Computed values

Zr₆As₂O (001) (C2/m, no. 12), sites: 1; RPA, on RPBE's structures; E_ads(H) from the RPA -1.31 eV
ThPd₃ (111) (Pm3̄m, no. 221), sites: 2; RPA, on RPBE's structures; E_ads(H) from the RPA -0.51 eV; adsorption energy of CO in the random phase approximation -0.51 eV; RPA adsorption energy of H relative to that of CO 0.01 eV